AlBAs2 in P-4m2 by PET-OMAD-S (machine-learned potential) (remark: doubtful: the cell and its end members may not have kept one structure) -> energy of mixing from AlAs and BAs in the F-43m structure 208.0 meV/atom